DFT results

r2SCAN gives Ca2Ni2O5 [Pbam, No. 55] a volume of the conventional unit cell (18 atoms) of 197.6 Å³. r2SCAN gives andalusite (Al2SiO5) a volume of the conventional unit cell (Z = 4) of 341.4 Å³. BEEF-vdW predicts that NaInSe2 [P-3m1, No. 164] has a volume of the conventional unit cell of 101.1 Å³ and a number of formula units Z of 1. r2SCAN gives Sr3Mg4Hg2Ge6 [I4/mmm, No. 139] a volume of the conventional unit cell (Z = 2) of 712.5 Å³. r2SCAN gives Ca2PtGa3 [Cm] a volume of the conventional unit cell of 246.7 Å³, a number of atoms in the cell of 12 and a volume per atom of 20.56 Å³. r²SCAN+rVV10 predicts that Cr3Mn4 [I4/mmm] has a volume of the conventional unit cell of 151.1 Å³ and a number of formula units Z of 2. PBEsol+U gives Pb2HfTiO6 [I4mm, No. 107] a volume of the conventional unit cell of 263.1 Å³ and a number of formula units Z of 2. PET-MAD-S 1.6 (machine-learned potential) gives LiYS2 [P4/mmm, No. 123] a volume of the conventional unit cell (Z = 1) of 81.38 Å³. PBEsol predicts that KCuTe [P6_3/mmc, No. 194] has a volume of the conventional unit cell (6 atoms) of 167.7 Å³. PET-MAD-S 1.6 (machine-learned potential) gives BaIrPb [P4/nmm, No. 129] a volume of the conventional unit cell of 179.8 Å³ and a number of formula units Z of 2. r²SCAN+rVV10 predicts that Sb8Se3 [R-3m] has a volume of the conventional unit cell (hexagonal axes, Z = 3) of 964.6 Å³ and a volume per atom of 29.23 Å³. LDA gives Al2CoNi [P4/mmm, No. 123] a volume of the conventional unit cell (Z = 1) of 44.80 Å³. r2SCAN gives Pb3ZnSe3Te [Pm, No. 6] a volume of the conventional unit cell (8 atoms) of 278.8 Å³. HSE06 predicts that Cs3RbCa2H8 [Amm2] has a volume of the conventional unit cell of 645.8 Å³ and a number of atoms in the cell of 28. PET-OMat-S (machine-learned potential) predicts that FeCoSi [P6_3/mmc, No. 194] has a volume of the conventional unit cell of 66.53 Å³, a number of atoms in the cell of 6 and a volume per atom of 11.09 Å³. PBEsol predicts that WAlSe4 [Pmmm, No. 47] has a volume of the conventional unit cell of 260.3 Å³ and a number of atoms in the cell of 12.